Computed values

ZrCrSi (space group P4/nmm) by r2SCAN meta-GGA -> energy above hull 0.0 meV/atom, cohesive energy 5.27 eV/atom, states at Fermi level 0.38 per eV per atom, unenhanced Sommerfeld coefficient 2.67 mJ/(mol K²), density 5.72 g/cm³
NiPd<sub>3</sub>Zn<sub>4</sub> (space group I4/mmm) by r2SCAN meta-GGA -> energy above hull 32 meV/atom, cohesive energy 3.33 eV/atom, states at Fermi level 0.33 per eV per atom, unenhanced Sommerfeld coefficient 6.24 mJ/(mol K²), density 9.92 g/cm³
La<sub>2</sub>FeIr<sub>2</sub> (space group Immm) by r2SCAN meta-GGA -> energy above hull 63 meV/atom, cohesive energy 5.93 eV/atom, states at Fermi level 0.67 per eV per atom, unenhanced Sommerfeld coefficient 7.85 mJ/(mol K²), density 10.9 g/cm³, formation energy with spin-orbit coupling -0.566 eV/atom
ScNbRu<sub>2</sub> (space group P4/mmm) by r2SCAN meta-GGA -> energy above hull 25 meV/atom, cohesive energy 6.33 eV/atom, states at Fermi level 0.25 per eV per atom, unenhanced Sommerfeld coefficient 2.36 mJ/(mol K²), density 8.86 g/cm³
La<sub>5</sub>Ge<sub>3</sub>F (space group I4/mcm) by r2SCAN meta-GGA -> energy above hull 64 meV/atom, cohesive energy 4.94 eV/atom, states at Fermi level 0.72 per eV per atom, unenhanced Sommerfeld coefficient 15.21 mJ/(mol K²), density 6.42 g/cm³
Au<sub>3</sub>Zn (space group I4/mmm) by r2SCAN meta-GGA -> energy above hull 15 meV/atom, cohesive energy 3.07 eV/atom, states at Fermi level 0.22 per eV per atom, unenhanced Sommerfeld coefficient 2.04 mJ/(mol K²), density 16.37 g/cm³, formation energy with spin-orbit coupling -0.143 eV/atom
Ce<sub>2</sub>BiSbTe<sub>2</sub> (space group P-4m2) by r2SCAN+rVV10 -> energy above hull 0.0 meV/atom, cohesive energy 4.53 eV/atom, states at Fermi level 0.49 per eV per atom, unenhanced Sommerfeld coefficient 6.96 mJ/(mol K²), density 7.77 g/cm³, formation energy with spin-orbit coupling -1.348 eV/atom
NiIn<sub>3</sub> (space group Pnma) by r2SCAN meta-GGA -> energy above hull 51 meV/atom, cohesive energy 3.06 eV/atom, states at Fermi level 0.34 per eV per atom, unenhanced Sommerfeld coefficient 3.24 mJ/(mol K²), density 8.38 g/cm³